Calculated properties

trigonal BaPtSbO6 (P312)
functional: r2SCAN meta-GGA
states at the Fermi level per eV per atom of its element (Ba 5d): 0.015
states at the Fermi level per eV per atom of its element (Pt 5d): 0.45
states at the Fermi level per eV per atom of its element (Sb 5s): 0.002
states at the Fermi level per eV per atom of its element (Sb 5p): 0.015
states at the Fermi level per eV per atom of its element (O 2p): 0.12

orthorhombic PdPtSi (Pnma)
functional: r2SCAN meta-GGA
states at the Fermi level per eV per atom of its element (Pd 4d): 0.12
states at the Fermi level per eV per atom of its element (Pt 5d): 0.093
states at the Fermi level per eV per atom of its element (Si 3p): 0.21

trigonal Pd4PtAu7 (P-3m1)
functional: r2SCAN meta-GGA
states at the Fermi level per eV per atom of its element (Pd 4d): 0.80
states at the Fermi level per eV per atom of its element (Pt 5d): 0.77
states at the Fermi level per eV per atom of its element (Au 5d): 0.090

tetragonal Mg8InGa5 (I-4)
functional: r2SCAN meta-GGA
states at the Fermi level per eV per atom of its element (In 5s): 0.14
states at the Fermi level per eV per atom of its element (In 5p): 0.72
states at the Fermi level per eV per atom of its element (Ga 4s): 0.090
states at the Fermi level per eV per atom of its element (Ga 4p): 0.76